Computed values

crystal; space group; theory; states at the Fermi level [per eV per atom]
Cr2NiRh; P4/mmm, No. 123; r²SCAN; 0.86
GeNiSn; Pnma, No. 62; r²SCAN; 0.37
ScTe4Y2; C2/m, No. 12; r²SCAN+rVV10; 0.24
SrFe2In9; P6/mmm; r²SCAN; 0.32